Calculated properties

According to r2SCAN meta-GGA, Ir2TaScLa (I-4m2) has a width of the hyperbolic region of 0.00 eV and an interband ε2 averaged over 800–2500 nm of 34.

At the r2SCAN+rVV10 level, CuBa2O2I (P2_1/m) shows an average volume of barium atoms by Bader partitioning of 28.0 Å³, an average volume of copper atoms by Bader partitioning of 22.9 Å³, an average volume of oxygen atoms by Bader partitioning of 17.2 Å³ and an average volume of iodine atoms by Bader partitioning of 54.0 Å³.

According to r2SCAN meta-GGA, Rb4GeO4 (P2_1/c) has an average volume of rubidium atoms by Bader partitioning of 26.2 Å³, an average volume of germanium atoms by Bader partitioning of 8.4 Å³ and an average volume of oxygen atoms by Bader partitioning of 18.5 Å³.

At the GGA-PBEsol level, Ag2FeSc6 (Amm2) (+1.6% isotropic strain within the (010) plane) shows a density of electronic states g(E) within roughly 0.2 eV on either side of the Fermi level of 1.683 states/eV per atom, a strain energy of 2.154 meV atom⁻¹ and a direction-averaged in-plane stress σip (positive for tension) of 0.584 GPa.

According to r2SCAN meta-GGA, Al3CuSr (I4mm) has a mean Bader charge on strontium atoms of 1.31 e, a mean Bader charge on copper atoms of -1.86 e and a mean Bader charge on aluminum atoms of 0.18 e.

At the r2SCAN+U+rVV10 level, MoMnTeO6 (P2_12_12) shows a sliding energy barrier of 23.29 meV Å⁻².

According to r2SCAN meta-GGA, In3S4 (P-3m1) has a magnetic moment per atom of 0.00 μ_B/atom.

At the AM05 level, Cs2SeCl4Br2 (I4/mmm) shows an average electronic part of the relative permittivity of 3.596, a n∞ (orientational average) of 1.896 and a birefringence Δn (ne − no) of 0.104.

At the r2SCAN meta-GGA level, SnAu4Ag (C2/m) shows a stiffness coefficient c46 of -4.2 GPa.

At the r2SCAN+rVV10 level, Hg2BeTe3 (Cmc21) shows a root-mean-square displacement of Hg along one axis at 0 K of 0.046 Å, a root-mean-square displacement of Be along one axis at 0 K of 0.073 Å and a root-mean-square displacement of Te along one axis at 0 K of 0.041 Å.

At the r2SCAN+D3(BJ) level, C2N2Te2 (P2_12_12_1) shows an atomic volume of 23.3 Å^3/atom.

At the PET-OMat-S+D3(BJ) (machine-learned potential) level, Zn2Rb2OSe2 (C2/m) (uniaxial strain ∥ [100]: +2%, transverse dimensions constant) shows a strain energy of 2.533 meV atom⁻¹ and a uniaxial tensile stress (negative in compression) of 1.669 GPa.

According to DD-PBE0, XeF2 (I4/mmm) (ε_[001] = +1.5%, uniaxial) has a calculated band gap of 7.28 eV.

At the r2SCAN meta-GGA level, Sc5Fe2In4 (Pbam) shows an atomic volume of 20.3 Å^3/atom.

According to AM05, AlAu2Pd2 (I4/mmm) has a density of electronic states g(E) within roughly 0.2 eV on either side of the Fermi level of 0.296 states/eV per atom.

According to r2SCAN meta-GGA, AlTi2B2 (P4/mbm) has an interband ε2 averaged over 800–2500 nm of 24.